Calculations on P2Se (P2_1/m) with DFT (LDA) yield a modulus of rigidity (Hill average) of 28.89 GPa, a VRH-averaged elastic modulus E of 69.02 GPa and an isotropic Poisson ratio (VRH) of 0.195.
Calculations on CaCu2O3 (Pmmn) with HISS yield a mean atomic volume of 12.2 Å3/atom.
With DFT (r2SCAN), we obtain for Y5PSe4 (I4/mmm) a luminous transmittance of a 10 nm thick film of 72 %, a width of the hyperbolic frequency range of 0.16 eV and an average imaginary part of the interband relative permittivity (800–2500 nm) of 9.9.
With r2SCAN+rVV10, we obtain for GaGeTe on GeSe a binding energy Eb of 17.29 meV/Å^2 and a d_interlayer of 3.516 angstrom.
Calculations on In2Al3P5 (R3m) with PET-OMat-S (machine-learned potential) (remark: without LO-TO splitting) yield a maximum zone-center phonon frequency (no LO-TO splitting) of 454 1/cm.
With r2SCAN+U shifted to the HSE06 gap, we obtain for Cs3TlNi2F9 (P-3m1) a calculated onset energy in excess of the band gap Eg of 0.33 eV, a direct absorption onset at α = 10 μm⁻¹ of 3.20 eV, an α_dir(589 nm) of 0.00 per μm and a photovoltaic efficiency limit of a 0.5 μm film from direct optical transitions of 12.8 %.
With r2SCAN+rVV10, we obtain for PtSO4 (I222) a heat of formation of -0.90 eV atom⁻¹.
Calculations on Ni2AlP (P2_1/c) with DFT (r2SCAN) yield an average imaginary part of the interband relative permittivity (800–2500 nm) of 26.
Calculations on Al5P2As3 (I-4m2) with DFT (r2SCAN) yield a lowest photon energy hν with α ≥ 10 μm⁻¹ of 3.565 eV, a reflectance (589 nm) of 26.11 %, an optical constant n at 589 nm of 3.090, an extinction coefficient k at 589 nm of 0.001, an optical constant n at 193 nm of 1.444 and an extinction coefficient k at 193 nm of 2.944.
With DFT (PBEsol), we obtain for the (100) surface of TaB2 (I41/amd) (7.9 Å film) a surface energy γ of 2.84 J/m^2.
As measured, unstrained AlAs (phase not stated) has a band gap of 2.2 eV (at 0 or 4 K). Calculations on NiAs-type AlAs (P63/mmc) (+2% uniaxial strain along [0001], other dimensions held) with hybrid DFT (HSE06) yield a calculated band gap Eg of 0.00 eV.
With DFT (r2SCAN), we obtain for Sc13Al2 (P-1) an electric field gradient Vzz at Al of -0.81 ×10²¹ V/m², a ηQ(Al) of 0.30, an absolute value of eQV_zz/h at the aluminum nucleus of 2.87 MHz and a maximum aluminum nuclear quadrupole resonance (NQR) frequency of 0.846 MHz.
Calculations on NiCoTe2 (Ibam) with r2SCAN+rVV10 yield a shear modulus of 23.3 GPa, a Young modulus of 57.4 GPa, a Poisson's ratio σ of 0.23, a D_calc of 7.21 g/cm3, a modulus of hydrostatic compression of 33.9 GPa and an elastic anisotropy (universal index) of 0.68.
Calculations on Ca2Rh2Al3 (C2/m) with DFT (r2SCAN) yield a bulk modulus B of 75 GPa.
Calculations on NaCl2F (P4/mmm) with DD-r2SCANH yield a calculated band gap Eg of 4.95 eV.
With DFT (r2SCAN), we obtain for BaAuIn (P-62m) (remark: metallic, and in good metals electrons carry most of the heat) a B/G of 2.92, a longitudinal sound velocity of 2.55 km s⁻¹, a shear wave velocity of 1.24 km s⁻¹, a mean sound speed of 1.39 km s⁻¹, a Debye temperature (ΘD) of 134 K and a minimum lattice thermal conductivity of 0.29 W/mK.